DFT results

Crystal; Symmetry; Case; Functional; Remark; Result
CuCd2GaTe4; I-42m; mobile holes (h⁺); HSE06 + SOC; -; "maximum power factor divided by relaxation time at room temperature 5.4 ×10¹⁰ W/(m K² s); maximum power factor divided by relaxation time at 600 K 15 ×10¹⁰ W/(m K² s); maximum power factor divided by relaxation time at 900 K 29 ×10¹⁰ W/(m K² s)"
YAg3S3; R-3; n-type conduction; HSE06 + SOC; -; peak thermoelectric power factor per relaxation time at room temperature for a thermopower magnitude of 100 μV/K or more 2.6 ×10¹⁰ W/(m K² s)
clinopyroxene CaZnGe2O6; -; n-type conduction; HSE06 + SOC; -; "maximum power factor divided by relaxation time at room temperature 2.5 ×10¹⁰ W/(m K² s); maximum power factor divided by relaxation time at 600 K 6.9 ×10¹⁰ W/(m K² s); maximum power factor divided by relaxation time at 900 K 12 ×10¹⁰ W/(m K² s)"
Cs2ZrSe3; Cmcm; mobile holes (h⁺); HSE06 + SOC; -; "maximum power factor divided by relaxation time at room temperature 16 ×10¹⁰ W/(m K² s); maximum power factor divided by relaxation time at 600 K 31 ×10¹⁰ W/(m K² s); maximum power factor divided by relaxation time at 900 K 41 ×10¹⁰ W/(m K² s)"
BiSc3(BO3)4; R32; n-type conduction; HSE06 + SOC; -; "maximum power factor divided by relaxation time at room temperature 8.6 ×10¹⁰ W/(m K² s); maximum power factor divided by relaxation time at 600 K 13 ×10¹⁰ W/(m K² s); maximum power factor divided by relaxation time at 900 K 14 ×10¹⁰ W/(m K² s)"
WN2; Fd-3m; electrons; r2SCAN + SOC; The undoped crystal's own electrons and holes change the coefficient by 10 μV/K or more up to 10¹⁸ per cm³ at 900 K, and the second set's often at heavier doping and lower temperature too. Those values hang on the gap, and on giving electrons and holes the same relaxation time. r2SCAN usually makes a gap too narrow. HSE06 gives these bands a gap of 1.36 eV; "maximum power factor divided by relaxation time at room temperature 3.9 ×10¹⁰ W/(m K² s); maximum power factor divided by relaxation time at 600 K 10 ×10¹⁰ W/(m K² s); maximum power factor divided by relaxation time at 900 K 19 ×10¹⁰ W/(m K² s)"
Li2ZnSnSe4; Pc; electrons; r2SCAN + SOC; -; "maximum power factor divided by relaxation time at room temperature 10 ×10¹⁰ W/(m K² s); maximum power factor divided by relaxation time at 600 K 23 ×10¹⁰ W/(m K² s); maximum power factor divided by relaxation time at 900 K 30 ×10¹⁰ W/(m K² s)"
BaCdS2; Pnma; n-type conduction; r2SCAN + SOC; -; "maximum power factor divided by relaxation time at room temperature 2.3 ×10¹⁰ W/(m K² s); maximum power factor divided by relaxation time at 600 K 6.5 ×10¹⁰ W/(m K² s); maximum power factor divided by relaxation time at 900 K 12 ×10¹⁰ W/(m K² s)"
BiZn2VO6; P-1; holes; r2SCAN + SOC; -; "maximum power factor divided by relaxation time at room temperature 12 ×10¹⁰ W/(m K² s); maximum power factor divided by relaxation time at 600 K 19 ×10¹⁰ W/(m K² s); maximum power factor divided by relaxation time at 900 K 19 ×10¹⁰ W/(m K² s)"
ScPSe2S2; P-1; n-type conduction; HSE06 + SOC; -; "maximum power factor divided by relaxation time at room temperature 7.5 ×10¹⁰ W/(m K² s); maximum power factor divided by relaxation time at 600 K 15 ×10¹⁰ W/(m K² s); maximum power factor divided by relaxation time at 900 K 22 ×10¹⁰ W/(m K² s)"
CaAg2SnS4; I-42m; mobile holes (h⁺); r2SCAN + SOC; -; "maximum power factor divided by relaxation time at room temperature 20 ×10¹⁰ W/(m K² s); maximum power factor divided by relaxation time at 600 K 47 ×10¹⁰ W/(m K² s); maximum power factor divided by relaxation time at 900 K 60 ×10¹⁰ W/(m K² s)"
Ga7BN8; Cm; mobile holes (h⁺); HSE06 + SOC; -; "maximum power factor divided by relaxation time at room temperature 12 ×10¹⁰ W/(m K² s); maximum power factor divided by relaxation time at 600 K 38 ×10¹⁰ W/(m K² s); maximum power factor divided by relaxation time at 900 K 64 ×10¹⁰ W/(m K² s)"